Computed values

LaSbF₈ [P2₁/m, #11], holes by HSE06 with spin–orbit coupling (remark: The holes are so heavy that they may hop rather than move in bands, which the calculation assumes) => highest power factor over relaxation time (300 K) 3.9 ×10¹⁰ W/(m K² s), highest power factor over relaxation time (600 K) 3.3 ×10¹⁰ W/(m K² s), highest power factor over relaxation time (900 K) 3.3 ×10¹⁰ W/(m K² s)
ordered SiTe₁.₅S₀.₅ [Cm, #8], electrons by HSE06 with spin–orbit coupling => highest power factor over relaxation time (with a coefficient of at least 100 microvolt per K, 900 K) 17 ×10¹⁰ W/(m K² s)
PbAs2O6 [P-31m], holes by HSE06 with spin–orbit coupling => highest power factor over relaxation time (with a coefficient of at least 100 microvolt per K, 600 K) 23 ×10¹⁰ W/(m K² s)
NbLi₅O₅ [C2/m, #12], electrons by r2SCAN with spin–orbit coupling => highest power factor over relaxation time (300 K) 17 ×10¹⁰ W/(m K² s), highest power factor over relaxation time (600 K) 43 ×10¹⁰ W/(m K² s), highest power factor over relaxation time (900 K) 64 ×10¹⁰ W/(m K² s)
Na₄SiO₄ [P-1, #2], electrons by HSE06 with spin–orbit coupling => highest power factor over relaxation time (300 K) 2.9 ×10¹⁰ W/(m K² s), highest power factor over relaxation time (600 K) 8.0 ×10¹⁰ W/(m K² s), highest power factor over relaxation time (900 K) 14 ×10¹⁰ W/(m K² s)
Ruddlesden–Popper Sr3Ti2O7 [I4/mmm], holes by r2SCAN with spin–orbit coupling => highest power factor over relaxation time (600 K) 33 ×10¹⁰ W/(m K² s), highest power factor over relaxation time (900 K) 46 ×10¹⁰ W/(m K² s)
MgZn2F6 [P-31m], holes by r2SCAN with spin–orbit coupling => highest power factor over relaxation time (300 K) 19 ×10¹⁰ W/(m K² s), highest power factor over relaxation time (600 K) 30 ×10¹⁰ W/(m K² s), highest power factor over relaxation time (900 K) 33 ×10¹⁰ W/(m K² s)
BiLa₃O₃ [C2/m, #12], holes by r2SCAN with spin–orbit coupling (remark: The undoped crystal's own electrons and holes change the coefficient by 10 μV/K or more up to 10¹⁸ per cm³ at 600 K and up to 10¹⁹ at 900 K, and the second set's often at heavier doping and lower temperature too. Those values hang on the gap, and on giving electrons and holes the same relaxation time. r2SCAN usually makes a gap too narrow. HSE06 gives these bands a gap of 0.89 eV) => highest power factor over relaxation time (with a coefficient of at least 100 microvolt per K, 300 K) 16 ×10¹⁰ W/(m K² s)
Mo₃CsS₃ [P6₃/m, #176], electrons by r2SCAN with spin–orbit coupling (remark: The undoped crystal's own electrons and holes change the coefficient by 10 μV/K or more up to 10²⁰ per cm³ at 300 K, up to 10²⁰ at 600 K and up to 10²⁰ at 900 K, and the second set's often at heavier doping and lower temperature too. Those values hang on the gap, and on giving electrons and holes the same relaxation time. r2SCAN usually makes a gap too narrow. HSE06 gives these bands a gap of 0.02 eV) => highest power factor over relaxation time (600 K) 4.5 ×10¹⁰ W/(m K² s), highest power factor over relaxation time (900 K) 2.7 ×10¹⁰ W/(m K² s)
Cu2CdSnTeSe3 [Cm], electrons by HSE06 with spin–orbit coupling => highest power factor over relaxation time (300 K) 1.8 ×10¹⁰ W/(m K² s), highest power factor over relaxation time (600 K) 7.2 ×10¹⁰ W/(m K² s), highest power factor over relaxation time (900 K) 15 ×10¹⁰ W/(m K² s)
ZnLa₂BaS₅ [I4/mcm, #140], holes by r2SCAN with spin–orbit coupling => highest power factor over relaxation time (with a coefficient of at least 100 microvolt per K, 300 K) 9.5 ×10¹⁰ W/(m K² s)
cubic GeTe, electrons by HSE06 with spin–orbit coupling => highest power factor over relaxation time (300 K) 47 ×10¹⁰ W/(m K² s), highest power factor over relaxation time (600 K) 190 ×10¹⁰ W/(m K² s), highest power factor over relaxation time (900 K) 380 ×10¹⁰ W/(m K² s)